DFT results

Formula  Method  Remark  Result
Pm-3m Sr3SnO(110) on Cmcm SrSn(010)  r2SCAN+rVV10  -  work of separation 0.582 J/m2; shortest interfacial contact distance 3.29 Å; Φ(film) − Φ(substrate) -0.237 eV
Fm-3m Li2O(111) on Pnma LaBO3(011)  r2SCAN+rVV10  -  work of separation 1.30 J/m2; shortest interfacial contact distance 1.81 Å; interface dipole -0.0637 eV
P-3m1 Ge2Sb2Te5(0001) on P6_3/mmc MoS2(0001)  r2SCAN+rVV10  -  work of separation 0.29 J/m2; shortest interfacial contact distance 3.55 Å; interface dipole -0.17 eV
Fm-3m BaSe(100) on Cmc2_1 Ca3Ti2O7(100)  r2SCAN+rVV10  -  work of separation 0.546 J/m2; shortest interfacial contact distance 2.70 Å; interface dipole 0.562 eV
Pn-3m Cu2O(110) on Pm-3m BaSnO3(100), fit 2  r2SCAN+rVV10  -  work of separation 1.81 J/m2; shortest interfacial contact distance 1.90 Å; interface dipole -0.224 eV
Pna21 BeSiN2(010) on R-3m RbLaSe2(0001)  r2SCAN+rVV10  -  work of separation 0.19 J/m2; shortest interfacial contact distance 3.16 Å; interface dipole 0.59 eV
P42/mnm GeO2(100) on I-42d SiO2(110)  r2SCAN+rVV10  -  work of separation 0.805 J/m2; shortest interfacial contact distance 1.66 Å; interface dipole 0.0521 eV
Os(0001)/delafossite-type PtCoO2(01−12) interface  r2SCAN+rVV10  -  work of separation 2.64 J/m2; interfacial work of adhesion (bounded above by 2γ of the metal) 2.64 J/m2; contact angle 106 deg; interface distance d_int 1.98 Å
F-43m TiNiSn(110) on Imma Zn2SnO4(010) [spinel (110)]  r2SCAN+rVV10  -  work of separation 3.35 J/m2; shortest interfacial contact distance 1.82 Å; interface dipole 0.182 eV
Fm-3m NaF(100) on Immm CsS(101), fit 2  r2SCAN+rVV10  -  work of separation 0.218 J/m2; shortest interfacial contact distance 2.99 Å; interface dipole 0.923 eV
P4/nmm WO3(001) on R-3m Sb2Te3(0001)  r2SCAN+rVV10  -  work of separation 0.26 J/m2; shortest interfacial contact distance 3.02 Å; interface dipole 1.43 eV
P2_1/c Ca3WO6(010) on Fddd Sc2Se3(001)  r2SCAN+rVV10  -  work of separation 1.52 J/m2; shortest interfacial contact distance 1.93 Å; interface dipole -0.189 eV
Pm-3m NbIr3(111) on P-3m1 PtTe2(0001)  r2SCAN+rVV10  -  work of separation 1.90 J/m2; shortest interfacial contact distance 2.59 Å; Φ(film) − Φ(substrate) 0.95 eV
Fm-3m NaF(100) on Immm K2PtS2(001)  r2SCAN+rVV10  -  work of separation 0.326 J/m2; shortest interfacial contact distance 2.54 Å; interface dipole 0.690 eV
Fdd2 Ag2O3(010) on F-43m SiC(110)  r2SCAN+rVV10  -  work of separation 5.49 J/m2; shortest interfacial contact distance 1.25 Å; interface dipole 0.98 eV
Rh(111)/rock salt-type LiF(001) interface  r2SCAN+rVV10  this method failed a lab check: a work of adhesion's change between two substrates  work of separation 0.450 J/m2; interfacial work of adhesion (bounded above by 2γ of the metal) 0.454 J/m2; contact angle 146 deg
P4/nmm SrTiN2(001) on P4_2/nmc ZrO2(001)  r2SCAN+rVV10  -  work of separation 0.87 J/m2; shortest interfacial contact distance 2.04 Å; interface dipole -1.60 eV
Pm-3m YB6(111) on Fm-3m BaTe(100)  r2SCAN+rVV10  this method failed a lab check: work of separation  work of separation 0.774 J/m2
Pm-3m KZnF3(100) on Fd-3m Ge(100)  r2SCAN+rVV10  -  work of separation 0.841 J/m2; shortest interfacial contact distance 2.24 Å; interface dipole -0.373 eV
CuPd(110)/Sr-terminated cubic perovskite-type SrVO3(001) interface  r2SCAN+rVV10  -  work of separation 1.30 J/m2; interfacial work of adhesion (bounded above by 2γ of the metal) 1.30 J/m2; contact angle 109 deg; interface distance d_int 2.93 Å
P-4m2 AlInP2(100) [zincblende (110)] on Fm-3m LuN(100)  r2SCAN+rVV10  -  work of separation 0.83 J/m2; shortest interfacial contact distance 1.96 Å; interface dipole 2.19 eV
Fd-3m NdMg2(100) on I4/mmm Sr3Ti2O7(001)  r2SCAN+rVV10  this method failed a lab check: work of separation  work of separation 1.25 J/m2
P6/mmm NdGa2(10-11) on Fm-3m Au(110)  r2SCAN+rVV10  -  work of separation 2.66 J/m2; shortest interfacial contact distance 2.48 Å; Φ(film) − Φ(substrate) -1.14 eV
I4/mmm In(110) on P42/mnm MgH2(100)  r2SCAN+rVV10  this method failed a lab check: work of separation  work of separation 0.25 J/m2
P-6m2 MoP(10-10) on Fm-3m SrO(100)  r2SCAN+rVV10  this method failed a lab check: work of separation  work of separation 0.605 J/m2
Im-3m Ta(110) on Pmc21 AlGaN2(100) [wurtzite (11-20)], fit 2  r2SCAN+rVV10  this method failed a lab check: work of separation  work of separation 3.16 J/m2
Pm-3m NiAl(110) on Pm-3m FeCo(110)  r2SCAN+rVV10  -  work of separation 4.65 J/m2; shortest interfacial contact distance 2.47 Å; Φ(film) − Φ(substrate) -0.149 eV
F-43m AlSb(100) on I4/mmm BaO2(001)  r2SCAN+rVV10  -  work of separation 1.89 J/m2; shortest interfacial contact distance 1.73 Å; interface dipole 0.95 eV
Pnma GdGaO3(100) on Ia-3 Ho2O3(110)  r2SCAN+rVV10  -  work of separation 1.85 J/m2; shortest interfacial contact distance 2.19 Å; interface dipole 0.89 eV
Pnma SrZrO3(010) on Cmce LaOS(201)  r2SCAN+rVV10  -  work of separation 1.32 J/m2; shortest interfacial contact distance 2.03 Å; interface dipole -0.595 eV
Au(001)/orthorhombic perovskite-type LaScO3(100) interface  r2SCAN+rVV10  this method failed a lab check: a work of adhesion's change between two substrates  work of separation 0.96 J/m2; interfacial work of adhesion (bounded above by 2γ of the metal) 0.96 J/m2; contact angle 108 deg
TiN(001)/B-terminated aluminium diboride-type ScB2(0001) interface  r2SCAN+rVV10  this method failed its lab check  work of separation 2.85 J/m2; interfacial work of adhesion (bounded above by 2γ of the metal) 2.85 J/m2; contact angle 53 deg